amorphous niobium zirconium yttrium scandium oxide (Nb0.34Zr0.3Y0.2Sc0.16O1.99) was studied in r2SCAN+rVV10 (remark: a learned potential made the glass), where its harmonic heat capacity (500 K) equals 0.575 J/(g K) and its harmonic heat capacity (600 K) equals 0.594 J/(g K).
amorphous Al2MgO4 was studied in r2SCAN+rVV10 (remark: a learned potential made the glass), where its harmonic heat capacity (100 K) equals 0.245 J/(g K), its harmonic heat capacity (150 K) equals 0.429 J/(g K), its harmonic heat capacity (200 K) equals 0.588 J/(g K), its harmonic heat capacity (250 K) equals 0.717 J/(g K), its harmonic heat capacity (300 K) equals 0.818 J/(g K) and its harmonic heat capacity (400 K) equals 0.955 J/(g K).
Within r2SCAN+rVV10, amorphous Se-Ge-Sb (26 at.% Ge and 17 at.% Sb, balance Se) (remark: a learned potential made the glass) is found to have a harmonic heat capacity (100 K) of 0.213 J/(g K), a harmonic heat capacity (150 K) of 0.250 J/(g K), a harmonic heat capacity (200 K) of 0.267 J/(g K), a harmonic heat capacity (250 K) of 0.276 J/(g K), a harmonic heat capacity (300 K) of 0.282 J/(g K) and a harmonic heat capacity (400 K) of 0.287 J/(g K).
amorphous Zr49Hf28Ta23 oxide was studied in r2SCAN+rVV10 (remark: a learned potential made the glass), where its harmonic heat capacity (500 K) equals 0.406 J/(g K) and its harmonic heat capacity (600 K) equals 0.421 J/(g K).
Within r2SCAN+rVV10, amorphous tin indium silicon zinc oxide (Sn0.57In0.2Si0.14Zn0.09O1.81) (remark: a learned potential made the glass) is found to have a harmonic heat capacity (500 K) of 0.477 J/(g K) and a harmonic heat capacity (600 K) of 0.495 J/(g K).